Computed values

a model fitted to full electron-phonon transport (PBEsol, on bands fitted to HSE06's) predicts that BeP2 in P21 (carriers: electrons) (remark: not converged) has a peak n-type power factor (PF) of 37 μW/(cm K²).